Simulation summary

At the r2SCAN level, a (015)-oriented ordered LiMg0.25Hg0.75 surface [Immm, #71] shows a WF of 3.36 eV.
According to r2SCAN+U+rVV10, Mn(PF6)2 [P-1, #2] has a TN of 1.0 K, a mean-field estimate of the ordering temperature of 2.4 K, a Weiss temperature θW of -2.7 K, a magnon band width of 0.26 meV, a maximum magnon velocity of 0.18 km s⁻¹ and a minimum spin-wave velocity of 0.01 km s⁻¹.
According to r2SCAN, La4ON [P4/nmm, #129] (remark: the magnetic order is undecided) has a net magnetic moment μ of 0.12 μB per atom.
According to r2SCAN+rVV10, Zn2AlTe4 [P-42m, #111] has a Bader volume averaged over Zn sites of 16.8 Å³, a Bader volume averaged over Al sites of 8.4 Å³ and a Bader volume averaged over Te sites of 41.4 Å³.
At the r2SCAN level, HfTe [I4_1md, #109] shows a minimum Hf–Te interatomic distance of 2.89 Å.
At the mBEEF level, V_O^{0} (next to 1 Pb and 1 Ta) in K3Ta2PbO9 [P-3m1, #164] (30-atom simulation cell, with respect to the elemental phases) (remark: doubtful: it includes the strain energy of another functional's geometry) shows a formation enthalpy of -0.31 eV.
At the LDA level, Au3NbTe4 [P-43m, #215] ((110) biaxial strain, ε = -3%) (remark: doubtful) shows a mean electronic dielectric constant ε∞ of 11.69 and a directionally averaged long-wavelength refractive index of 3.418.
At the r2SCAN+rVV10 level, amorphous Si68Ca20B12 oxynitride with 8% N (remark: a learned potential made the glass) shows a specific heat capacity in the harmonic approximation at 100 K of 0.276 J/g·K, a specific heat capacity in the harmonic approximation at 150 K of 0.427 J/g·K, a specific heat capacity in the harmonic approximation at 200 K of 0.551 J/g·K, a specific heat capacity in the harmonic approximation at 250 K of 0.655 J/g·K, a specific heat capacity in the harmonic approximation at 300 K of 0.741 J/g·K and a specific heat capacity in the harmonic approximation at 400 K of 0.872 J/g·K.
According to r2SCAN, Ba3MnN4 [Pbca, #61] has a DOS(EF) of 0.47 per eV per atom.
According to r2SCAN+rVV10, the 237Np Mössbauer spectrum of Tl2SrNpS4 [P2/m] has a chemical isomer shift of neptunium with respect to NpAl2 of -2 mm/s.
At the r2SCAN+rVV10 level, NaGaCl4 [P212121] (remark: without LO-TO splitting) shows a highest-frequency Γ mode without LO–TO splitting of 395 cm^-1.
According to r2SCAN+rVV10 with HSE06 band edges, orthorhombic RuAl2(001)/trigonal SrMg2Sb2(0001) has an Ev(RuAl2) - Ev(SrMg2Sb2) of 1.27 eV and an Ec(RuAl2) - Ec(SrMg2Sb2) of 0.57 eV.